{"compound": "La2O2Se", "space_group": "P-3m1", "method": "DFT (r2SCAN)", "effective mass of electrons [m0]": 1.00}
{"compound": "Yb2SI2", "space_group": "R-3m", "method": "r2SCAN+rVV10", "effective mass of electrons [m0]": 0.54}
{"compound": "monoclinic Mn4Ta2O9", "space_group": "Cc", "method": "r2SCAN+U", "effective mass of electrons [m0]": 5.00}
{"compound": "ZnB3O4(OH)3", "space_group": "P21/c", "method": "DFT (r2SCAN)", "effective mass of electrons [m0]": 0.58}
{"compound": "trigonal SiSb4Se7", "space_group": "P-3m1", "method": "BEEF-vdW", "effective mass of electrons [m0]": 0.18}
{"compound": "Gd3Cu3Sb4", "space_group": "I-43d", "method": "DFT (r2SCAN)", "effective mass of electrons [m0]": 0.29}
{"compound": "rhombohedral Sr2BiI", "space_group": "R-3m", "method": "DFT (r2SCAN)", "effective mass of electrons [m0]": 0.39}
{"compound": "AcWO4", "space_group": "C2/c", "method": "r2SCAN+U", "effective mass of electrons [m0]": 1.50}
{"compound": "monoclinic Rb2TlInTe2", "space_group": "Pm", "method": "hybrid DFT (HSE06)", "effective mass of electrons [m0]": 0.37}
{"compound": "orthorhombic Cs2SnI3Cl", "space_group": "Immm", "method": "r2SCAN+rVV10", "effective mass of electrons [m0]": 0.15}
{"compound": "monoclinic PtTiS4", "space_group": "P2/m", "method": "r2SCAN+rVV10", "effective mass of electrons [m0]": 0.79}
{"compound": "rhombohedral Sn3Cd2S5", "space_group": "R3m", "method": "rev-vdW-DF2", "effective mass of electrons [m0]": 0.25}
{"compound": "rhombohedral RbCsKCu3P2", "space_group": "R-3m", "system": "periodic 2/2 multilayer", "method": "hybrid DFT (HSE06)", "effective mass of electrons [m0]": 0.48}
{"compound": "tetragonal Cu3PS4", "space_group": "I-42m", "method": "hybrid DFT (HSE06)", "effective mass of electrons [m0]": 0.57}
{"compound": "YScCu2O2Se2", "space_group": "P4mm", "method": "LAK", "effective mass of electrons [m0]": 2.07}
{"compound": "cubic In2O3", "method": "r2SCAN, without spin-orbit coupling, over all directions", "effective mass of electrons [m0]": 0.21, "measured": "electron mass 0.3 m_e (cubic)"}